DFT results

With r²SCAN, we obtain for tetragonal Nb4N3 a room-temperature resistivity of 36 μΩ·cm. In experiments on NbN0.75 (alloy), the resistivity is 109 μΩ cm (300 K).
With r²SCAN, we obtain for rocksalt hafnium mononitride a room-temperature resistivity of 16 μΩ·cm. Experimentally, it has a resistivity of 33 μΩ cm (fcc).
Calculations on Mg6In2O in P4/mmm with r²SCAN yield a room-temperature resistivity of 17 μΩ·cm.
Calculations on elemental silver (under biaxial strain of -0.75% in the (110) plane) with PBEsol yield a room-temperature resistivity of 2 μΩ·cm. Experiment gives unstrained Ag (Fm-3m) a resistivity of 1.63 μΩ cm (bulk).